First-principles data

DFT-PBE gives monoclinic Bi₃Pb (space group Cm, no. 8) a volume of the conventional unit cell of 285.9 Å³ and a number of atoms in the cell of 8.
DFT-PBEsol gives orthorhombic Ti₃GaC (space group Cmcm, no. 63) a unit cell volume of 275.0 Å³, a number of atoms in the cell of 20 and a volume per atom of 13.75 Å³.
r²SCAN+rVV10 predicts that LaSbTe (space group P4/nmm) has a conventional cell volume (Z = 2) of 186.4 Å³ and a volume per atom of 31.06 Å³.
r²SCAN+rVV10 predicts that orthorhombic Bi₃SiS₆ (space group Cmc2₁, no. 36) has a conventional cell volume (40 atoms) of 988.4 Å³.
PET-OMat-S (machine-learned potential) predicts that rhombohedral WNi₄ (space group R-3m, no. 166) has a unit cell volume (hexagonal axes, 15 atoms) of 182.2 Å³.
AM05 gives Ag2Al7 (space group P-31m) a unit-cell volume of 145.8 Å³ and a number of formula units Z of 1.
DFT-PBEsol predicts that KScPb2S6 (space group Amm2) has a unit cell volume of 595.5 Å³, a number of atoms in the cell of 20 and a volume per atom of 29.77 Å³.
BEEF-vdW gives orthorhombic NbAuZn₂ (space group Cmmm, no. 65) a unit cell volume (Z = 2) of 132.3 Å³.
MACE-MPA-0 (machine-learned potential) predicts that beta-Ti₃Au has a unit cell volume of 131.8 Å³ and a number of formula units Z of 2.
PBEsol+U predicts that monoclinic Ag₂ZnSiSTe₃ (space group Cm, no. 8) has a volume of the unit cell (16 atoms) of 423.4 Å³.
DFT-r2SCAN predicts that monoclinic Ru₂As₃ (space group C2/m, no. 12) has a unit-cell volume (20 atoms) of 329.4 Å³.
HSEsol gives triclinic La₁₇MnSn₆O₃₆ (space group P1, no. 1) a volume of the unit cell (60 atoms) of 1002 Å³.
DFT (LDA) predicts that Li2GeSe3 (space group Imm2) has a unit-cell volume (Z = 2) of 267.9 Å³ and a volume per atom of 22.33 Å³.
BLYP+D3 gives trigonal ordered Ga₀.₅Al₀.₅Sb (space group P3m1, no. 156) a volume of the unit cell (4 atoms) of 124.0 Å³.
DFT-PBEsol gives orthorhombic YTaBi₂O₈ (space group Imm2, no. 44) a unit cell volume of 675.8 Å³ and a number of formula units Z of 4.
SevenNet-0 (machine-learned potential) predicts that rhombohedral CsBiF₄ (space group R-3m, no. 166) has a conventional cell volume (hexagonal axes, Z = 3) of 365.4 Å³.
optB88-vdW gives Cd3F2Br3Cl (space group Fmm2) a volume of the unit cell (36 atoms) of 1081 Å³.
PET-OMAD-S (machine-learned potential) predicts that orthorhombic ordered Cd₀.₇₅Hg₀.₂₅S₀.₅Se₀.₅ (space group Pmm2, no. 25) has a cell volume of 212.3 Å³ and a number of atoms in the cell of 8.
MACE-MPA-0 (machine-learned potential) gives cubic Sc₃Te₄ (space group I-43d, no. 220) a unit cell volume (28 atoms) of 734.7 Å³ and a volume per atom of 26.24 Å³.
MACE-MPA-0 (machine-learned potential) predicts that orthorhombic Ca₃GeO (space group Imma, no. 74) has a cell volume (20 atoms) of 434.6 Å³.
DFT-r2SCAN gives tetragonal BaNiSiP₂ (space group I-4m2, no. 119) a volume of the conventional unit cell of 186.9 Å³ and a number of formula units Z of 2.
DFT-r2SCAN gives NaAs (space group P21/c) a conventional cell volume of 374.7 Å³ and a number of formula units Z of 8.
DFT (LDA) gives orthorhombic CsRb₃P₂Br₁₀ (space group Pmm2, no. 25) a cell volume of 525.3 Å³, a number of formula units Z of 1 and a volume per atom of 32.83 Å³.
HSE06+D3 gives CdI2-type tin diselenide a unit cell volume (Z = 1) of 80.84 Å³.